DFT results

Na2Ge3P3 (C2/m, no. 12), N_P, Wyckoff position 4i (0.44, 0, 0.13), at the chemical potential limit that most favours the defect
functional: r²SCAN with HSE06 band edges
formation energy in the 0 charge state with the Fermi level at the valence band maximum: 1.47 eV

CdHfF6 (R-3)
functional: HSE06
computed minimum direct band gap: 8.438 eV

AlAu6Ge (I4/mmm, no. 139)
functional: r²SCAN
reflectance at a wavelength of 450 nm: 58 %
reflectance at a wavelength of 550 nm: 66 %
reflectance at a wavelength of 633 nm: 68 %
reflectance at a wavelength of 650 nm: 68 %

Sn2Ca6Ge (P-62m, no. 189)
functional: r²SCAN
ratio of bulk modulus to shear modulus: 1.44
speed of longitudinal sound waves: 4.69 km/s
sound velocity vT (shear mode): 2.81 km/s
average speed of sound: 3.11 km/s
Debye temperature: 296 K
lower limit of lattice thermal conductivity: 0.58 W/mK

Bi2GaLa (P6/mmm, no. 191)
functional: r²SCAN+rVV10
La phonon band center: 101 cm⁻¹
Ga phonon band center: 128 cm⁻¹
Bi phonon band center: 73 cm⁻¹

V15Mo (Cmmm)
functional: r²SCAN
average net Bader charge per V atom: 0.08 e
average net Bader charge per Mo atom: -1.14 e

GaCd3Sr4 (Pmm2, no. 25)
functional: LDA
near-Fermi-level density of states (DOS, window half-width ≈ 0.2 eV): 0.861 states/eV per atom

AgMg(CO3)2 (P-1), at 300 K
functional: r²SCAN
median phonon group velocity (heat-carrying modes, minimum-κ direction): 1.8 km/s
median lifetime of heat-carrying phonons along the direction of lowest thermal conductivity: 7.5 ps

Mg6PtIn (R-3m)
functional: r²SCAN
volume: 19.4 Å3/atom

ScAg3Au (Cm)
functional: r²SCAN
plasma frequency: 4.32 eV
vF,rms: 6.14 ×10⁵ m/s
ρ0 × λ: 17.2 ×10⁻¹⁶ Ω m²
smallest intraband plasma frequency: 4.29 eV
max. plasma freq.: 4.35 eV
resistivity scaling figure of merit ρλ for the best axis: 16.2 ×10⁻¹⁶ Ω m²

Sr2Ba2P2O (I4/mmm, no. 139), +2% (001) biaxial strain
functional: SevenNet-0+D3(BJ) (machine-learned potential)
frequency of the lowest Γ-point optical mode (negative values denote imaginary frequencies): 45.62 cm⁻¹

amorphous AlSmO3 on Si
functional: dielectric-dependent PBE0
remark: a learned potential made the glass; this method failed its lab check; 4f levels left out
computed forbidden gap width of the dielectric: 6.227 eV

AlCuTi2 (P4/mmm, no. 123)
functional: r²SCAN
worst-axis ρ0λ: 20.2 ×10⁻¹⁶ Ω m²

amorphous hafnium tantalum oxide (Hf0.71Ta0.29O2.145)
functional: r²SCAN+rVV10
remark: a learned potential made the glass
mass density: 9.10 g/cm^3

V2NbSi6 (C222, no. 21)
functional: PET-OMat-S (machine-learned potential)
frequency of the lowest Γ-point optical mode (negative values denote imaginary frequencies): 154.5 cm⁻¹

Zn2Co3V (Cmmm, no. 65)
functional: r²SCAN
G: 93.1 GPa
E: 235 GPa
Poisson ratio: 0.26
ρ: 8.49 g/cm^3
hydrostatic bulk modulus: 165 GPa
universal anisotropy factor AU: 0.89

SnIn2CdAs4 (I-4, no. 82), (110) facet
functional: r²SCAN+rVV10
surface energy γ: 0.72 J m-2

CoFeS2 (P-4m2, no. 115)
functional: r²SCAN+D3(BJ)
ρ: 4.802 g/cm^3
average nearest-neighbor distance: 2.147 Å
mean interatomic distance between iron and its 4 nearest neighbouring atoms: 2.147 Å
mean interatomic distance between cobalt and its 4 nearest neighbouring atoms: 2.147 Å

monolayer GaSe stacked on monolayer Sb2Te3
functional: r²SCAN+rVV10 with HSE06 band edges
CBM of GaSe relative to Sb2Te3: 1.082 eV

MoYB4 (Pbam, no. 55), free carriers (electrons)
functional: HSE06 with spin–orbit coupling
Seebeck coefficient at 300 K and a carrier concentration of 1e+18 cm⁻³: -562 μV/K
Seebeck coefficient at 300 K and a carrier concentration of 1e+19 cm⁻³: -367 μV/K
Seebeck coefficient at 300 K and a carrier concentration of 1e+20 cm⁻³: -189 μV/K
Seebeck coefficient at 300 K and a carrier concentration of 1e+21 cm⁻³: -68 μV/K

Zr4ZnAlC2 (P-6m2)
functional: r²SCAN
partial DOS of Zr 4d states at EF per eV and Zr atom: 0.88
partial DOS of Zn 3d states at EF per eV and Zn atom: 0.018
partial DOS of Al 3p states at EF per eV and Al atom: 0.23
partial DOS of C 2p states at EF per eV and C atom: 0.15

ZnMgO2, (001)-oriented slab, ~12 Å thick ({110} of the parent cubic lattice), outermost Zn replaced by Cd
functional: LDA
electron affinity (EA): 4.12 eV

Sr2CoP2O8 (P21/c, no. 14)
functional: r²SCAN+U
absolute difference between majority- and minority-spin VBM energies: 0.02 eV
energy separation between the spin-up and spin-down conduction band minima: 0.01 eV

UPbNa2S4 (P2/m, no. 10)
functional: r²SCAN
ΔEf: -1.44 eV atom⁻¹

OsBr2F2 (Cmmm, no. 65)
functional: r²SCAN+rVV10
maximum spin moment within an atomic sphere: 0.91 μB

amorphous silicon aluminum tellurium oxide (Si0.27Al0.21Te0.52O1.895)
functional: r²SCAN+rVV10
remark: a learned potential made the glass
electronic dielectric constant εel: 3.37
static relative permittivity: 10.3

C16H24N6O8 (P-1, no. 2)
functional: r²SCAN+rVV10
ratio of bulk modulus to shear modulus: 3.07
speed of longitudinal sound waves: 5.21 km/s
sound velocity vT (shear mode): 2.48 km/s
average speed of sound: 2.79 km/s
Debye temperature: 410 K
lower limit of lattice thermal conductivity: 1.4 W/mK

Ga2Y2Te (R-3m, no. 166)
functional: r²SCAN
unscreened free-electron (Drude) plasma energy: 2.39 eV
lowest bulk plasmon energy: 14.76 eV
solar absorptance αs (opaque): 55 %
visible light transmittance of a 10 nm film: 23 %
hyperbolic bandwidth: 0.00 eV
absorptive part ε2 of the interband dielectric function averaged from 800 to 2500 nm: 15

RbBe4B3O9 (Pnma, no. 62)
functional: r²SCAN
single-crystal elastic constant C11: 153 GPa
single-crystal elastic constant C12: 74.0 GPa
single-crystal elastic constant C13: 39.5 GPa
single-crystal elastic constant C22: 191 GPa
single-crystal elastic constant C23: 43.1 GPa
single-crystal elastic constant C33: 51.5 GPa

InSbSe3 (Cmc21, no. 36), free carriers (electrons)
functional: HSE06 with spin–orbit coupling
maximum PF/τ at 300 K with a Seebeck coefficient of at least 100 μV/K in magnitude: 3.0 ×10¹⁰ W/(m K² s)
maximum PF/τ at 600 K with a Seebeck coefficient of at least 100 μV/K in magnitude: 9.5 ×10¹⁰ W/(m K² s)
maximum PF/τ at 900 K with a Seebeck coefficient of at least 100 μV/K in magnitude: 39 ×10¹⁰ W/(m K² s)

BeMgSe2 (Cm, no. 8)
functional: r²SCAN
phonon cutoff frequency: 524 cm⁻¹
maximum longitudinal phonon frequency at the Gamma point: 521 cm⁻¹
mean vibrational frequency: 247 cm⁻¹
θD (from mean phonon frequency): 474 K
width of the widest forbidden frequency range between phonon bands: 77 cm⁻¹
ZPE: 45.9 meV atom⁻¹

CdCl2-type cobalt dichloride (R-3m, no. 166), two-dimensional (2D) nanosheet, 3-layer
functional: r²SCAN+rVV10
cleavage energy: 0.24 J m-2